Simulation summary

Formula & Space group & Case & Theory & Remark & Result \\
\hline
Hf2Zr2S5Te3 & Pm & - & r2SCAN+D3(BJ) & - & density of states within about 0.4 eV of the Fermi level 0.150 states/eV per atom \\
Ca2BiF & P21/c & Te on Bi's site, in the growth that favours it most & r2SCAN+rVV10 with HSE06 band edges & further charges may be stable & formation energy with Fermi level at valence band top (charge +1) -0.55 eV \\
Al3 Cu7 La2 & #10 & - & DFT (r2SCAN) & - & colour CIELAB (L*) 76; colour CIELAB (a*) 5; colour CIELAB (b*) -1; colour CIELAB (C*) 5 \\
Cr12Sn3Si & Fm-3 & - & DFT (LDA) & - & calculated band gap 0.00 eV \\
Ce2 Ru2 Sn1 & #65 & - & DFT (r2SCAN) & - & electrons per atom (filled shells, Sn 5s) 1.4; band centre from the Fermi level (filled shells, Sn 5s) -7.46 eV; electrons per atom (filled shells, Sn 5p) 2.5; band centre from the Fermi level (filled shells, Sn 5p) -2.26 eV \\
Al1 O5 Sr1 Tc1 & #15 & - & DFT (r2SCAN) & - & nearest neighbours (Al–O) 1.76 Å; nearest neighbours (Tc–O) 1.87 Å; nearest neighbours (Sr–O) 2.53 Å \\
Ge3 Pt6 Si1 & #12 & +1.6% uniaxial strain along [100], other dimensions held & PET-OMAD-S (machine-learned potential) & - & lowest optical phonon at the zone centre (negative if imaginary) 52.41 cm⁻¹ \\
Cs2 F9 Mg3 Rb1 & #166 & - & r2SCAN+rVV10 & - & elongation of the equilibrium shape 1.54; flatness of the equilibrium shape 1; share of the equilibrium shape on its main form of face 59 %; mean surface energy of the equilibrium shape 0.51 J/m²; formation energy of a 5 nm particle -3.487 eV per atom; sphericity of the equilibrium shape 0.89 \\